Simulation summary

MoSe2 on BiTeI / HSE06 with r²SCAN's spin-orbit shift / calculated lower sheet's gap: 1.17 eV / calculated upper sheet's gap: 1.79 eV
1L-MoxW1−xTe2 (x = 0.75)/1L-ZrSeS / HSE06 with r²SCAN's spin-orbit shift (remark: unreliable, as it has next to no gap) / calculated lower sheet's gap: 1.376 eV / calculated upper sheet's gap: 1.328 eV